First-principles data

Within DFT-r2SCAN, Ag2Se2O7 [P-1] is found to have a volume per atom of 14.3 Å³/atom. Within DFT-r2SCAN, orthorhombic Cs3VO4 [#62] is found to have a heat of formation of -2.35 eV per atom. monoclinic Mg2Mn3O8 [#12] was studied in r2SCAN+U, where its Pugh's ductility index (B/G) equals 2.76, its vl equals 6.95 km s⁻¹, its transverse speed of sound equals 3.43 km s⁻¹, its average elastic wave velocity vm equals 3.85 km s⁻¹, its Debye characteristic temperature equals 530 K and its κph,min equals 1.6 W/m·K. orthorhombic SrSc2O4 [#62] (at 300 kelvin) was studied in DFT-r2SCAN, where its κL along a in a single 100 nm grain equals 3.4 W/m·K, its grain-interior phonon thermal conductivity parallel to b at 100 nm grain size equals 8.8 W/m·K and its lattice thermal conductivity along the c axis within a single 100 nm grain equals 3.1 W/m·K. Within DFT-HSE06, the (11-20) facet of hexagonal V4AuAlC2 [#187] (t_film = 7.2 Å) (remark: doubtful: it includes the strain energy of another functional's geometry) is found to have a specific surface energy of 2.85 J/m^2. orthorhombic Cs4K2Rb2Se3S [#42] was studied in HISS (remark: doubtful), where its hole effective mass (harmonic mean over directions) equals 2.221 m0. Within DFT-r2SCAN, monoclinic CaMgZn11 [#12] is found to have an elastic constant C46 of -0.6 GPa. Conduction-band electrons in tetragonal NiRhP [#129] was studied in r2SCAN+SOC (remark: The undoped crystal's own electrons and holes change the coefficient by 10 μV/K or more up to 10²¹ per cm³ at 300 K, up to 10²¹ at 600 K and up to 10²¹ at 900 K, and the second set's often at heavier doping and lower temperature too. Those values hang on the overlap, and on giving electrons and holes the same relaxation time. r2SCAN can close a real gap), where its peak thermoelectric power factor per relaxation time at 300 K equals 0.77 ×10¹⁰ W/(m K² s), its peak thermoelectric power factor per relaxation time at 600 K equals 2.7 ×10¹⁰ W/(m K² s) and its peak thermoelectric power factor per relaxation time at 900 K equals 5.4 ×10¹⁰ W/(m K² s). rhombohedral Sn3Se4 [#166] was studied in Boltzmann equation in the hybrid HSE06+D3 (remark: without scattering by electrons; metallic, and in good metals electrons carry most of the heat; the lattice part leaves out scattering by electrons, so may be too high), where its ratio of the largest to the smallest principal lattice thermal conductivity at 300 K calculated with the HSE06 hybrid functional equals 4.82, its κL along the lowest-κL direction (HSE06, 300 K) equals 0.56 W/m·K and its average κL at 300 K (HSE06, BTE) equals 1.97 W/m·K. monoclinic Mg2Ge2P3Sb [#5] was studied in PET-OMat-S+D3(BJ) (machine-learned potential) (remark: without LO-TO splitting), where its ω_max(Γ) equals 378 cm-1. Within DFT-HSE06, Ag-site Pb (4-fold site) in tetragonal Ag6SiSO8 [#141] (substitution level 1/12) is found to have a calculated widest DOS gap near the Fermi level EF of 0.949 eV and a calculated energy gap between occupied and unoccupied states of 0.000 eV. Within r2SCAN+U, BaMo2O2(P2O7)2 [P21/c] is found to have a NN P–O separation of 1.47 Å, a NN Mo–O separation of 1.66 Å and a NN Ba–O separation of 2.62 Å. Ti2GaC MAX phase was studied in DFT-r2SCAN, where its Drude plasma frequency equals 3.9 eV, its rms Fermi velocity equals 0.49 ×10⁶ m/s, its logarithmic moment ωln of the Eliashberg function equals 27 meV, its λ-weighted rms phonon frequency √⟨ω²⟩ equals 39 meV, its λ⟨(ħω)²⟩ equals 280 meV² and its energy below which phonons contribute 50% of the EPC constant λ equals 32 meV. Within r2SCAN+rVV10, Hg2CrTa2Se6 [C2/m] is found to have a size of the spin moment per chromium atom with spin-orbit interaction included of 2.64 μ_B, a size of the spin moment per tantalum atom with spin-orbit interaction included of 0.22 μ_B and a total spin magnetic moment with spin-orbit coupling of 2.02 μB per formula unit. tetragonal PtAg2Au9 [#123] was studied in DFT-r2SCAN, where its first-neighbor distance r(Au–Au) equals 2.87 Å, its NN Pt–Au separation equals 2.87 Å and its NN Ag–Au separation equals 2.90 Å. tetragonal DyZrSb [#139] was studied in r2SCAN+rVV10, where its first-neighbor distance r(Zr–Zr) equals 3.00 Å, its NN Zr–Sb separation equals 3.06 Å and its NN Dy–Sb separation equals 3.09 Å. monoclinic CoO2 [#12] was studied in r2SCAN+U+rVV10, where its in-plane effective electron mass m*e,∥ equals 2.8 m0, its electron DOS effective mass equals 6.6 m0, its effective density of states at the conduction band edge at 300 K equals 4.2e+20 cm⁻³, its separation between the lowest conduction band and the next one of the same spin equals 0.03 eV, its mh equals 2.0 m0 and its in-plane hole mass equals 2.4 m0. Within r2SCAN with HSE06 band edges, O-site F in tetragonal K2SrP4O12 [#82] (8g (0.11, 0.69, 0.04), in the defect's most favourable growth limit) is found to have a formation energy with the Fermi level at midgap of 0.87 eV. Within r2SCAN shifted to the HSE06 gap, Tutton salt Rb2Zn(SeO4)2·6H2O is found to have a refractive index nearly perpendicular to (100) at a wavelength of 589 nm of 1.55, an index of refraction along b at a wavelength of 589 nm of 1.56 and an index of refraction at 589 nm for light polarized 6° from the c-axis of 1.56. monoclinic B5P2AsBi2 [#5] (20 GPa) was studied in LC-ωPBE, where its calculated band gap Eg equals 5.73 eV. Within DFT-HSE06, CsNa2PuI6 [R3] is found to have a calculated band gap Eg of 2.83 eV. Within DFT-r2SCAN, monoclinic La2TaMoN5 [#4] is found to have a Pugh's ductility index (B/G) of 1.50, a vl of 4.49 km s⁻¹, a transverse speed of sound of 2.67 km s⁻¹, an average elastic wave velocity vm of 2.96 km s⁻¹, a Debye characteristic temperature of 363 K and a κph,min of 0.93 W/m·K. Within r2SCAN+rVV10, Y3In3ZrSe8 [R-3m] is found to have an in-plane electron effective mass m*ab of 0.49 m0 and an electron m* (∥ c) of 22 m0. Within DFT-r2SCAN, orthorhombic NbRhAs [#62] is found to have an intensity reflection coefficient at 450 nm of 51 %, an intensity reflection coefficient at 550 nm of 51 %, an intensity reflection coefficient at 633 nm of 53 % and an intensity reflection coefficient at 650 nm of 53 %. hexagonal HfTiP2 [#187] was studied in DFT-r2SCAN, where its ρλ along the worst axis equals 38.8 ×10⁻¹⁶ Ω m². Within DFT-HSE06, rhombohedral BaCdS2O8 [#148] (at the lattice parameters of BaMnS2O8) is found to have a calculated band gap Eg of 6.73 eV. Within r2SCAN+rVV10 and r2SCAN, NaH6TeO6F [R3] (remark: signs depend on the cell's orientation) is found to have a d11 of -2.2 pC/N, a d14 of -0.1 pC/N, a d15 of -0.8 pC/N, a d22 of -0.5 pC/N, a d31 of 0.7 pC/N and a d33 of 7.2 pC/N. tetragonal Nb2Ni3RhAl6 [#107] was studied in DFT-r2SCAN, where its ρ equals 6.362 g cm⁻³, its average nearest-neighbor distance equals 2.551 Å, its unit-cell edge length a equals 4.089 Å, its unit-cell edge length c equals 19.57 Å, its mean Ni–neighbor distance (8 nearest neighbors) equals 2.496 Å and its mean Rh–neighbor distance (8 nearest neighbors) equals 2.526 Å. Within r2SCAN+D3(BJ), monoclinic RbTaSCl4 [#5] is found to have a ρ of 3.805 g cm⁻³, an average nearest-neighbor distance of 2.458 Å, a unit-cell edge length a of 11.30 Å, a lattice parameter b of 5.282 Å, a unit-cell edge length c of 6.974 Å and a lattice parameter β (conventional cell) of 112.7 deg. cubic double perovskite Sr2AlSbO6 was studied in r2SCAN+rVV10, where its ρ equals 5.99 g cm⁻³, its decomposition energy (negative if stable) equals -53 meV per atom and its cohesion energy equals 5.62 eV per atom. Within r2SCAN+rVV10, monoclinic SrIrSb [#12] is found to have an avg. Bader charge (Sr) of 1.41 e, an avg. Bader charge (Ir) of -1.15 e and an avg. Bader charge (Sb) of -0.26 e. Within DFT-PBEsol, triclinic KRb3Li4Te4 [#2] is found to have a CBM effective mass of 0.23 m0.